r2SCAN+U predicts that tetragonal NbRhFeO6 (space group P4_2nm, tetragonal) has an E_hull of 88 meV per atom and a density ρ of 5.86 g/cm³.
r2SCAN+U+rVV10 predicts that monoclinic TiCs3Br6 (space group C2/c, monoclinic) has an E_hull of 31 meV per atom and a density ρ of 3.79 g/cm³.
r2SCAN+U predicts that SrMn3(PO4)3 (space group Imma) has an E_hull of 0.0 meV per atom and a density ρ of 3.75 g/cm³.
DFT-r2SCAN gives monoclinic Cd2PCl2 (space group P2_1/c, monoclinic) an E_hull of 12 meV per atom, a cohesive energy E_c of 2.53 eV/atom and a density ρ of 4.46 g/cm³.
r2SCAN+rVV10 predicts that triclinic C6H6AgN3O5 (space group P-1, triclinic) has an E_hull of 344 meV per atom, a cohesive energy E_c of 4.74 eV/atom and a density ρ of 2.59 g/cm³.
r2SCAN+U gives Li2Mn3SbO8 (space group C2/m) an E_hull of 29 meV per atom, a density ρ of 4.63 g/cm³ and a spin-orbit-corrected formation energy per atom of -2.017 eV/atom.
DFT-r2SCAN gives trigonal GaTlTeO6 (space group P-31c, trigonal) an E_hull of 3 meV per atom, a cohesive energy E_c of 4.00 eV/atom, a density ρ of 7.64 g/cm³ and a spin-orbit-corrected formation energy per atom of -1.287 eV/atom.
r2SCAN+U predicts that Mg2Ni3O8 (space group P63mc) has an E_hull of 115 meV per atom and a density ρ of 4.63 g/cm³.
r2SCAN+rVV10 gives triclinic C20H22Mo2N2O8 (space group P-1, triclinic) an E_hull of 191 meV per atom, a cohesive energy E_c of 5.02 eV/atom and a density ρ of 1.97 g/cm³.
DFT-r2SCAN predicts that rhombohedral Tl2HgSe2O6 (space group R-3m, rhombohedral) has an E_hull of 7 meV per atom, a cohesive energy E_c of 3.24 eV/atom, a density ρ of 7.48 g/cm³ and a spin-orbit-corrected formation energy per atom of -0.768 eV/atom.
DFT-r2SCAN gives monoclinic dibarium titanate an E_hull of 0.0 meV per atom, a cohesive energy E_c of 6.16 eV/atom and a density ρ of 5.16 g/cm³. Measurements on Ba2TiO4 (P21/c) find a density of 5.3 g/cm³ (pycnometric).
DFT-r2SCAN gives orthorhombic PdHgCsF5 (space group Imma, orthorhombic) an E_hull of 19 meV per atom, a cohesive energy E_c of 3.13 eV/atom, a density ρ of 6.02 g/cm³ and a spin-orbit-corrected formation energy per atom of -1.918 eV/atom.
DFT-r2SCAN predicts that orthorhombic VAmO4 (space group Fddd, orthorhombic) has an E_hull of 0.0 meV per atom, a cohesive energy E_c of 6.07 eV/atom, a density ρ of 6.95 g/cm³ and a spin-orbit-corrected formation energy per atom of -3.039 eV/atom.
r2SCAN+U predicts that rhombohedral BiCrO3 (bismuth chromite) (space group R3m, rhombohedral) has an E_hull of 44 meV per atom, a density ρ of 8.33 g/cm³ and a spin-orbit-corrected formation energy per atom of -1.743 eV/atom. Experimentally, BiCrO3 (perovskite, C2/c) has a density of 8.715 g/cm³ (from unit-cell volume).
r2SCAN+rVV10 gives trigonal GaNaRb2Cl6 (space group P-3m1, trigonal) an E_hull of 32 meV per atom, a cohesive energy E_c of 3.31 eV/atom and a density ρ of 2.91 g/cm³.
r2SCAN+U predicts that orthorhombic Cr3O8 (space group Pnnm, orthorhombic) has an E_hull of 54 meV per atom and a density ρ of 3.08 g/cm³.